Simulation summary

Formula & Symmetry & Theory & Relative spread of the superconducting gap over the Fermi surface (r2SCAN, with any SOC correction) [%] & r2SCAN London penetration depth λ$_L$ in the clean limit, including any SOC correction [nm] & Intrinsic coherence length ξ$_0$ (r²SCAN, SOC-corrected where applicable) [nm] & λ⟨ω²⟩ (r2SCAN, with any SOC correction) [meV²] & Logarithmic average phonon frequency ω$_{log}$ in r2SCAN, including any spin-orbit correction [meV] & Superconducting thermodynamic critical field B$_c$ at T = 0 K [mT] \\
\hline
orthorhombic Nb$_7$Mo$_2$ & Immm, No. 71 & r2SCAN & 43 & 42 & 27 & 327 & 11.4 & 210 \\